C5H4AgN2O6Re (P21/c) | r2SCAN+rVV10 | exfoliation energy without layer relaxation: 37.9 meV/Å² | basal spacing of the crystal: 5.89 angstrom | min. interlayer contact length: 1.60 angstrom